GGA-PBE predicts that La2Be2O5 [C2/c, No. 15] has a calculated direct band gap of 3.50 eV.

r2SCAN+rVV10 gives BaHSeI [P63mc] a lowest zone-centre optical mode frequency of 33 cm^-1, a top of the phonon spectrum at Γ with the LO–TO correction applied of 2419 cm^-1 and an average frequency ω_avg of the polar lattice vibrations of 80 cm^-1.

r2SCAN+U predicts that Na2Ni3RuO8 [C2/m, No. 12] has a ρ of 4.62 g/cm3 and a total density of states (TDOS) at EF of 0.27 per eV per atom.

GGA-PBE gives LaScAl2O6 [P4/mmm, No. 123] a calculated energy gap of 1.95 eV.

r²SCAN predicts that Co4Ga3Ge [R3] has a ρ of 8.82 g/cm3, an E_compound − E_competing phases of 50 meV per atom, a cohesive energy of the solid of 4.03 eV atom⁻¹ and a total density of states (TDOS) at EF of 0.77 per eV per atom.

r2SCAN+rVV10 gives Rb3Ru2F9 [R3m, No. 160] a heat of formation of -2.46 eV atom⁻¹.

PET-MAD-S 1.6 (machine-learned potential) gives rock-salt ScS [Fm-3m] (+1% biaxial strain in the (111) plane) a lowest optical phonon frequency at Γ (imaginary shown as negative) of 316.7 cm^-1.

r²SCAN gives Li2PtSi [F-43m, No. 216] a ρ of 7.78 g/cm3, a cohesive energy of the solid of 4.08 eV atom⁻¹ and a total density of states (TDOS) at EF of 0.32 per eV per atom.

r2SCAN+rVV10 gives K2SnH6 [Fm-3m, No. 225] a ρ of 2.51 g/cm3, an E_compound − E_competing phases of 97 meV per atom and a cohesive energy of the solid of 2.21 eV atom⁻¹.

r²SCAN gives La2MgO4 [I4/mmm] a ρ of 6.40 g/cm3, an E_compound − E_competing phases of 42 meV per atom and a cohesive energy of the solid of 6.43 eV atom⁻¹.

GGA-PBEsol predicts that SrPt2 [Fd-3m] has a resistivity ρ at 300 K of 27.2 μΩ cm.

r²SCAN predicts that NaAlMo2O8 [P-3m1, No. 164] has a ρ of 3.68 g/cm3, an E_compound − E_competing phases of 7 meV per atom and a cohesive energy of the solid of 5.62 eV atom⁻¹. In the lab, NaAlMo2O8 (monoclinic, C2/c) shows a density of 3.638 g/cm³ (theoretical density from crystal structure).